1. Ta₇Ba₂O₉S (space group P4mm): r²SCAN unit cell volume 554.4 Å³, number of atoms in the cell 38
2. MgPt4Al4 (space group P4/m): GGA-PBE unit cell volume 152.5 Å³, number of atoms in the cell 9